Computed values

r2SCAN run on antiperovskite Mg₃AsN finished: density = 3.62 g/cm³, energy above competing phases = -35 meV/atom, cohesive energy = 3.45 eV/atom
r2SCAN+rVV10 run on K₄CsCl₅ (P4/nmm, tetragonal) finished: density = 2.36 g/cm³, energy above competing phases = 31 meV/atom, cohesive energy = 3.37 eV/atom
r2SCAN+rVV10 run on LiK₄CsSb₂ (P6₃/mmc, hexagonal) finished: density = 2.72 g/cm³, energy above competing phases = 23 meV/atom, cohesive energy = 2.04 eV/atom
r2SCAN+rVV10 run on VO₄Cl (P1, triclinic), NSP calculation finished: density = 3.17 g/cm³, cohesive energy = 4.28 eV/atom